Calculated properties

Crystal & Method & Unit cell volume (8 atoms) [Å³] & Volume per atom [Å³] \\
\hline
zinc-blende cadmium selenide & AM05 & 228.8 & 28.60 \\